* monoclinic Ca2SnVO6 (P2_1/c): HSE06 hybrid DFT calculated minimum direct energy gap 2.83 eV, calculated energy gap including spin-orbit interaction 2.76 eV
* trigonal Cd3Hg3S4Te2 (P3m1): Stillinger-Weber (force field) bulk modulus B 54 GPa